- NiPTe (Pmn2$_{1}$): r²SCAN 400–700 nm absorption cross section per volume of a sphere in water in the small-particle limit 12 μm²/μm³, 700–1350 nm absorption cross section per volume of a sphere in water in the small-particle limit 5.3 μm²/μm³
- Pd$_{5}$SbTe (P4/mmm): r²SCAN 400–700 nm absorption cross section per volume of a sphere in water in the small-particle limit 23 μm²/μm³, 700–1350 nm absorption cross section per volume of a sphere in water in the small-particle limit 6.9 μm²/μm³
- Y$_{12}$Ni$_{6}$Te (Im$\bar{3}$): r²SCAN 400–700 nm absorption cross section per volume of a sphere in water in the small-particle limit 16 μm²/μm³, 700–1350 nm absorption cross section per volume of a sphere in water in the small-particle limit 6.2 μm²/μm³
- IrCu$_{2}$Zn$_{5}$ (I4/mmm): r²SCAN 400–700 nm absorption cross section per volume of a sphere in water in the small-particle limit 21 μm²/μm³, 700–1350 nm absorption cross section per volume of a sphere in water in the small-particle limit 3.4 μm²/μm³
- VCoRuRh (Pmmm): r²SCAN 400–700 nm absorption cross section per volume of a sphere in water in the small-particle limit 6.6 μm²/μm³, 700–1350 nm absorption cross section per volume of a sphere in water in the small-particle limit 2.2 μm²/μm³
- Fe (iron) (Cmcm): r²SCAN 400–700 nm absorption cross section per volume of a sphere in water in the small-particle limit 15 μm²/μm³, 700–1350 nm absorption cross section per volume of a sphere in water in the small-particle limit 6.5 μm²/μm³
- SrMg$_{4}$Ga (Cmcm): r²SCAN 400–700 nm absorption cross section per volume of a sphere in water in the small-particle limit 14 μm²/μm³, 700–1350 nm absorption cross section per volume of a sphere in water in the small-particle limit 5.2 μm²/μm³
- Sr7Cu44As23 (Fm-3m): r²SCAN 400–700 nm absorption cross section per volume of a sphere in water in the small-particle limit 12 μm²/μm³, 700–1350 nm absorption cross section per volume of a sphere in water in the small-particle limit 7.4 μm²/μm³
- MgZr$_{3}$ (Pmmn): r²SCAN 400–700 nm absorption cross section per volume of a sphere in water in the small-particle limit 14 μm²/μm³, 700–1350 nm absorption cross section per volume of a sphere in water in the small-particle limit 4.4 μm²/μm³
- Sr2CuZn3Sn4 (P-4m2): r²SCAN 400–700 nm absorption cross section per volume of a sphere in water in the small-particle limit 12 μm²/μm³, 700–1350 nm absorption cross section per volume of a sphere in water in the small-particle limit 6.2 μm²/μm³
- MgZr$_{4}$Pd (P4/mmm): r²SCAN 400–700 nm absorption cross section per volume of a sphere in water in the small-particle limit 15 μm²/μm³, 700–1350 nm absorption cross section per volume of a sphere in water in the small-particle limit 4.0 μm²/μm³
- Y2RuIr3Ga4 (P-4m2): r²SCAN 400–700 nm absorption cross section per volume of a sphere in water in the small-particle limit 16 μm²/μm³, 700–1350 nm absorption cross section per volume of a sphere in water in the small-particle limit 4.7 μm²/μm³
- SrPdAs$_{2}$ (Cmcm): r²SCAN 400–700 nm absorption cross section per volume of a sphere in water in the small-particle limit 26 μm²/μm³, 700–1350 nm absorption cross section per volume of a sphere in water in the small-particle limit 7.0 μm²/μm³
- Pd2ZnSi (Cmcm): r²SCAN 400–700 nm absorption cross section per volume of a sphere in water in the small-particle limit 19 μm²/μm³, 700–1350 nm absorption cross section per volume of a sphere in water in the small-particle limit 5.3 μm²/μm³
- CaYIrPd (F$\bar{4}$3m): r²SCAN 400–700 nm absorption cross section per volume of a sphere in water in the small-particle limit 27 μm²/μm³, 700–1350 nm absorption cross section per volume of a sphere in water in the small-particle limit 4.1 μm²/μm³
- HfPo (P6$_{3}$/mmc): r²SCAN 400–700 nm absorption cross section per volume of a sphere in water in the small-particle limit 14 μm²/μm³, 700–1350 nm absorption cross section per volume of a sphere in water in the small-particle limit 4.5 μm²/μm³
- NbMn$_{4}$In (F$\bar{4}$3m): r²SCAN 400–700 nm absorption cross section per volume of a sphere in water in the small-particle limit 13 μm²/μm³, 700–1350 nm absorption cross section per volume of a sphere in water in the small-particle limit 3.6 μm²/μm³
- LaSnO (P4/nmm): r²SCAN 400–700 nm absorption cross section per volume of a sphere in water in the small-particle limit 17 μm²/μm³, 700–1350 nm absorption cross section per volume of a sphere in water in the small-particle limit 4.5 μm²/μm³
- Mg2Ir5InB2 (P4/mbm): r²SCAN 400–700 nm absorption cross section per volume of a sphere in water in the small-particle limit 16 μm²/μm³, 700–1350 nm absorption cross section per volume of a sphere in water in the small-particle limit 8.1 μm²/μm³
- Pd4Cu2B (C2/m): r²SCAN 400–700 nm absorption cross section per volume of a sphere in water in the small-particle limit 24 μm²/μm³, 700–1350 nm absorption cross section per volume of a sphere in water in the small-particle limit 5.2 μm²/μm³
- Sc$_{6}$Mg$_{2}$N (Fm$\bar{3}$m): r²SCAN 400–700 nm absorption cross section per volume of a sphere in water in the small-particle limit 26 μm²/μm³, 700–1350 nm absorption cross section per volume of a sphere in water in the small-particle limit 6.0 μm²/μm³
- V6Mo5Ir (Immm): r²SCAN 400–700 nm absorption cross section per volume of a sphere in water in the small-particle limit 9.6 μm²/μm³, 700–1350 nm absorption cross section per volume of a sphere in water in the small-particle limit 3.6 μm²/μm³
- Na$_{3}$Cd$_{4}$F$_{12}$ (Im$\bar{3}$): r²SCAN 400–700 nm absorption cross section per volume of a sphere in water in the small-particle limit 3.2 μm²/μm³, 700–1350 nm absorption cross section per volume of a sphere in water in the small-particle limit 6.3 μm²/μm³
- Ru$_{2}$GaB (Cmcm): r²SCAN 400–700 nm absorption cross section per volume of a sphere in water in the small-particle limit 11 μm²/μm³, 700–1350 nm absorption cross section per volume of a sphere in water in the small-particle limit 5.4 μm²/μm³